Simulation summary

Q: What does HSEsol give for Ga<sub>2</sub>N<sub>4</sub>SnZn [No. 7]?
A: The magnetic moment is 0.00 μB per formula unit.

Task: estimate the DFT-r2SCAN result for Ca<sub>3</sub>O<sub>5</sub>Ti [No. 1].
Answer: magnetic moment 0.00 μB/formula unit